Task: estimate the r²SCAN result for Al4 Ga2 La1 Ni1 (space group #123).
Answer: per-atom electron population of the occupied Ga(4s) states 1.0, occupied Ga 4s band centre relative to E_F -7.25 eV, per-atom electron population of the occupied Ga(4p) states 2.3, occupied Ga 4p band centre relative to E_F -3.19 eV, per-atom electron population of the occupied Al(3p) states 2.1 and occupied Al 3p band centre relative to E_F -3.76 eV

Task: estimate the r²SCAN result for B2 Co1 Ru5 Zr2 (space group #127).
Answer: per-atom electron population of the occupied Zr(4d) states 2.9, occupied Zr 4d band centre relative to E_F -2.87 eV, per-atom electron population of the occupied Co(3d) states 7.4, occupied Co 3d band centre relative to E_F -3.42 eV, per-atom electron population of the occupied Ru(4d) states 7.3 and occupied Ru 4d band centre relative to E_F -2.76 eV